1. rhombohedral Na4Pt3O8 (space group R-3m): DFT (r2SCAN) volume 13 Å³/atom